Calculated properties

the La-Y-Au compound La₃Y₂Au₃ (Immm, No. 71) was studied in GGA-PBEsol, where its density of states within about 0.2 eV of the Fermi energy equals 0.987 states/eV per atom, its Voigt–Reuss–Hill shear modulus equals 20.38 GPa, its Hill-averaged Young's modulus equals 54.95 GPa, its ν_VRH equals 0.348, its polycrystalline longitudinal elastic wave velocity vl equals 3.097 km s⁻¹ and its transverse sound velocity vt of the polycrystalline aggregate equals 1.494 km s⁻¹.

a vertical WSi₂N₄/HfNBr heterostructure of monolayers was studied in r2SCAN+rVV10, where its interface binding energy equals 18.4 meV/Å^2, its interlayer spacing equals 3.36 angstrom and its interfacial dipole equals -0.0239 eV.

Within r2SCAN+rVV10 with HSE06 band edges, Cd_Ag in Ag₂CdSiTe₄ (I4̄2m, No. 121) (at the defect's most favorable μ limit) is found to have a formation energy E_f of the defect with charge +1 for a Fermi level at the top of the valence band of -0.08 eV and a formation energy E_f of the defect with charge 0 for a Fermi level at the top of the valence band of 1.02 eV.

Within r²SCAN, wurtzite CuH is found to have a calculated bandgap of 0.74 eV.

Pb₅Se₄Te (Immm, No. 71) was studied in rev-vdW-DF2, where its hole effective mass (harmonic mean over directions) equals 0.115 m0.

Within r2SCAN+U, lead magnesium molybdenum oxide (Pb₂MgMoO₆) (Fm3̄m, No. 225) is found to have a ρ_calc of 8.32 g/cm3 and an energy above the convex hull of competing phases of 58 meV/atom.

magnesium cadmium telluride (MgCd₂Te₃) (Imm2, No. 44) was studied in DD-RSH-CAM with spin-orbit coupling, where its calculated bandgap equals 2.33 eV.

Within r²SCAN, YHSe (P-6m2) (at 600 K) is found to have a frequency below which phonons contribute 50% of κL of 114 cm⁻¹ and a frequency below which phonons contribute 90% of κL of 160 cm⁻¹.

V_Sr in strontium calcium oxide (Sr₄CaO₅) (I4/m, No. 87) was studied in r2SCAN with HSE06 band edges, where its ZPL energy for electron capture by the -1 charge state equals 3.59 eV, its lattice relaxation energy for electron capture by the -1 charge state equals 0.90 eV, its ⟨ħω⟩ (e⁻ capture, initial q = -1) equals 41 meV, its lower bound on the Huang–Rhys factor S for electron capture in charge state -1 equals 22.2, its classical electron capture barrier for charge state -1 equals 2.00 eV and its luminescence peak if a centre of charge -1 captures an electron radiatively equals 2.69 eV.

Within r2SCAN+rVV10, the (100) surface of cesium potassium terbium chloride (Cs₂KTbCl₆) (Fm3̄m, No. 225) (outermost layer half a plane of Cs, subsurface Cl) (remark: 4f levels left out) is found to have an empty surface state depth below EC of 0.18 eV and a direction-averaged surface stress (tensile positive) of -0.1 N/m.

Within HSE06, the Nb-W-Mo compound Nb₂W₄Mo₃ (P3̄m1, No. 164) is found to have a density of states within about 0.2 eV of the Fermi energy of 0.342 states/eV per atom.

Within r²SCAN, S_O (4-fold site) in orthorhombic LaScO₃ (1 out of 24) is found to have a substitutional energy of 3.92 eV.

Within r²SCAN, the interface between crystalline Ta₃NbN₄ and a-HfO₂, interfacial oxygen 2 nm⁻² (remark: a learned potential made the glass; this method failed its lab check) is found to have a WF_eff of 4.073 eV.

Within TPSS, BaH2CdO2Cl2 (P3m1) is found to have a hole effective mass (harmonic mean over directions) of 2.926 m0.

Within r2SCAN+rVV10, the Au(111) [Fm3̄m]/BiO₂(111) [C2/c] interface, coincidence cell 2 is found to have a shortest film–substrate distance of 2.13 angstrom and an interfacial dipole of -0.974 eV.

Within r²SCAN, Cd₂Ge₂As₃P (C2, No. 5) is found to have a mean atomic volume of 24.5 A^3/atom.